Simulation summary

CaPd7Ge2 [I4/mmm] by r2SCAN -> volume of the unit cell 333.6 Å³, number of formula units Z 2
Zn₂SO [P4/mmm, #123] by PBEsol -> unit-cell volume 51.44 Å³, number of formula units Z 1, volume per atom 12.86 Å³
Ru₅Co [P-3m1, #164] by MACE-MPA-0 (machine-learned potential) -> unit cell volume (12 atoms) 161.5 Å³
In₇P₄As₂Sb [Cm, #8] by GFN1-xTB (tight binding) -> volume of the unit cell 780.5 Å³, number of formula units Z 2, volume per atom 27.88 Å³
ZnSnO3 [C2/m] by PBE -> unit cell volume 255.8 Å³, number of atoms in the cell 20
RaNiO₃ [R-3m, #166] by r2SCAN -> cell volume (hexagonal axes) 602.6 Å³, number of formula units Z 9
ZrPoS [P3m1, #156] by r2SCAN+rVV10 -> unit-cell volume 83.55 Å³, number of atoms in the cell 3
UIrSn [P-62m, #189] by r2SCAN -> unit-cell volume (Z = 3) 193.2 Å³
PbCdS₂ [I4/mcm, #140] by PET-OMat-S (machine-learned potential) -> unit cell volume (16 atoms) 371.5 Å³
LiYSn [F-43m, #216] by PBE -> conventional cell volume (12 atoms) 344.0 Å³, volume per atom 28.67 Å³
LaZn₂GaGe [Imm2, #44] by PBEsol -> volume of the unit cell (Z = 2) 190.5 Å³, volume per atom 19.05 Å³
CuHg₂GaS₄ [I-4, #82] by GAM -> unit cell volume 379.7 Å³, number of atoms in the cell 16, volume per atom 23.73 Å³
InAu₂Bi [Pmmn, #59] by r2SCAN -> cell volume V (Z = 2) 192.6 Å³, volume per atom 24.08 Å³
ZrRh [Pnma, #62] by r2SCAN -> unit-cell volume 144.7 Å³, number of formula units Z 4
Rb3KHg2Pb2 [Pm] by WC -> unit cell volume 311.9 Å³, number of atoms in the cell 8
TaW2Cu [F-43m] by PBE+SOC -> unit cell volume (16 atoms) 251.6 Å³
YNbPd [I4mm, #107] by PBEsol -> volume of the conventional unit cell 120.0 Å³, number of formula units Z 2
Sr₂Bi₂O₇ [Imma, #74] by r2SCAN+D3(BJ)+SOC -> cell volume 659.9 Å³, number of atoms in the cell 44
Ca₂Co₂CSi [C2/m, #12] by HISS -> conventional cell volume 199.1 Å³, number of formula units Z 2
MnAl (manganese aluminum) [Pm-3m, #221] by HSE06 -> unit cell volume (2 atoms) 29.91 Å³, volume per atom 14.96 Å³
KLiTlTaSe₄ [I222, #23] by PBEsol -> volume of the unit cell (16 atoms) 428.0 Å³, volume per atom 26.75 Å³
SnGe₃Si₈ [P1, #1] by GFN1-xTB (tight binding) -> cell volume (Z = 1) 278.3 Å³
Ti3GeN2 [P63/mmc] by PET-MAD-S 1.6 (machine-learned potential) -> cell volume (12 atoms) 139.7 Å³, volume per atom 11.64 Å³
Cs₂ZrSnTe₄ [C2/c, #15] by r2SCAN+rVV10 -> cell volume V (32 atoms) 1316 Å³
fcc gallium by r2SCAN -> unit cell volume (4 atoms) 71.56 Å³
MgAl2O4 [Cmcm] by r2SCAN -> unit cell volume (28 atoms) 238.6 Å³
Mg2Sn2As3P [C2] by r2SCAN -> cell volume 431.4 Å³, number of atoms in the cell 16
Nb₂CSb [R-3m, #166] by PET-MAD-S 1.6 (machine-learned potential) -> cell volume (hexagonal axes) 191.5 Å³, number of formula units Z 3, volume per atom 15.96 Å³
BaCaIr₂Ge₆ [Amm2, #38] by HSE06 -> unit-cell volume 405.4 Å³, number of formula units Z 2, volume per atom 20.27 Å³
Ag3Cu2NiSn2 [Amm2] by PET-OMat-S (machine-learned potential) -> cell volume V 268.0 Å³, number of atoms in the cell 16, volume per atom 16.75 Å³
Hf₆CoSb₂ [P-62m, #189] by r2SCAN -> cell volume 183.5 Å³, number of atoms in the cell 9
ZrSnGe₂O₈ [Cmmm, #65] by PBEsol -> volume of the unit cell 263.4 Å³, number of formula units Z 2, volume per atom 10.97 Å³